Simulation summary

We ran r²SCAN+rVV10 on a hexagonal C(0001)/hexagonal MoTe$_2$(0001) stack (remark: this method failed a lab check: work of separation) and found that its work of separation is 0.34 J/m².
When P21/c Co2Al9(001) on F-43m SiC(110), fit 4 is calculated with r²SCAN+rVV10 (remark: this method failed a lab check: work of separation), the work of separation is 3.22 J/m².
We ran r²SCAN+rVV10 on a PtS(110)/BaMg$_2$Sb$_2$(10$\bar{1}$1) stack and found that its work of separation is 1.52 J/m², its shortest distance across is 2.39 Å and its interface dipole is 1.68 eV.
We ran r²SCAN+rVV10 on a BaZrO$_3$(110)/Rb$_2$SnCl$_6$(110) stack and found that its work of separation is 0.30 J/m², its shortest distance across is 2.79 Å and its interface dipole is 0.17 eV.
We ran r²SCAN+rVV10 on a Ga$_2$Se$_3$(010)/ZnSe(110) stack and found that its work of separation is 1.00 J/m², its shortest distance across is 2.42 Å and its interface dipole is -0.39 eV.
When a Cu$_2$CdSnS$_4$(001)/cubic ZnS(100) stack is calculated with r²SCAN+rVV10, the work of separation is 1.28 J/m², the shortest distance across is 2.25 Å and the interface dipole is -0.674 eV.
When a HfS$_2$(0001)/Dy$_2$O$_3$(110) stack is calculated with r²SCAN+rVV10, the work of separation is 0.463 J/m², the shortest distance across is 2.81 Å and the interface dipole is 0.682 eV.
When a WSe$_2$(0001)/trigonal La$_2$O$_3$(0001) stack is calculated with r²SCAN+rVV10, the work of separation is 0.352 J/m², the shortest distance across is 3.24 Å and the interface dipole is -0.0161 eV.
When a Pt(111)/SiTe$_2$(0001) stack is calculated with r²SCAN+rVV10, the work of separation is 1.99 J/m², the shortest distance across is 2.52 Å and the contact potential is 0.81 eV.
When C2/c Y2SiO5(11-1) on Pnma BaCu2S2(001) is calculated with r²SCAN+rVV10, the work of separation is 1.32 J/m², the shortest distance across is 2.10 Å and the interface dipole is -0.21 eV.
We ran r²SCAN+rVV10 on I4/mmm Ca2ZnN2(110) on P63mc GaN(10-10) and found that its work of separation is 1.30 J/m², its shortest distance across is 2.16 Å and its interface dipole is -2.18 eV.
We ran r²SCAN+rVV10 on a SrPd$_5$(10$\bar{1}$0)/PdTe(10$\bar{1}$0) stack and found that its work of separation is 2.13 J/m², its shortest distance across is 2.52 Å and its contact potential is 0.37 eV.
When the In(101)/B-terminated ZrB$_2$(0001) (aluminium diboride structure) interface is calculated with r²SCAN+rVV10, the work of separation is 2.53 J/m², the work of adhesion (at most twice the metal's surface energy) is 1.03 J/m², the contact angle is 0 degrees and the spacing is 2.22 Å.
When Cmcm Y3Ge4(001) on Fm-3m YH2(111) is calculated with r²SCAN+rVV10, the work of separation is 1.55 J/m², the shortest distance across is 2.18 Å and the contact potential is 1.35 eV.
When Fm-3m Cu(110) on Fm-3m Rb2SnCl6(111), fit 3 is calculated with r²SCAN+rVV10 (remark: this method failed a lab check: work of separation), the work of separation is 0.949 J/m².
We ran r²SCAN+rVV10 on a CuGaTe$_2$(110)/InAs(110) stack and found that its work of separation is 1.16 J/m², its shortest distance across is 2.35 Å and its interface dipole is 0.0883 eV.
When a Mg$_2$NF(001)/ScF$_3$(100) stack is calculated with r²SCAN+rVV10, the work of separation is 0.78 J/m², the shortest distance across is 2.00 Å and the interface dipole is -1.25 eV.
When P63/mmc C(0001) on Pm-3m RbCaF3(100) is calculated with r²SCAN+rVV10 (remark: this method failed a lab check: work of separation), the work of separation is 0.312 J/m².
We ran r²SCAN+rVV10 on a Pd$_5$B$_2$(11$\bar{1}$)/WSi$_2$(001) stack and found that its work of separation is 3.57 J/m², its shortest distance across is 2.14 Å and its contact potential is 0.23 eV.
When Pnnm RuP2(101) on I4/mmm SnF4(001) is calculated with r²SCAN+rVV10, the work of separation is 0.522 J/m², the shortest distance across is 2.31 Å and the interface dipole is -2.07 eV.
We ran r²SCAN+rVV10 on a ZrGe(001)/HfSi(001) stack and found that its work of separation is 3.88 J/m², its shortest distance across is 2.52 Å and its contact potential is 0.00541 eV.
We ran r²SCAN+rVV10 on a ScSe(100)/CaCl$_2$(110) stack (remark: this method failed a lab check: work of separation) and found that its work of separation is 0.465 J/m².
When I4/m Ba2CaWO6(001) on P-4m2 AlInP2(100) [zincblende (110)] is calculated with r²SCAN+rVV10, the work of separation is 1.25 J/m², the shortest distance across is 1.78 Å and the interface dipole is -3.31 eV.
When the Rh(111)/ZnWO$_4$(010) (wolframite structure) interface is calculated with r²SCAN+rVV10 (remark: this method failed a lab check: a work of adhesion's change between two substrates), the work of separation is 1.22 J/m², the work of adhesion (at most twice the metal's surface energy) is 1.22 J/m² and the contact angle is 123 degrees.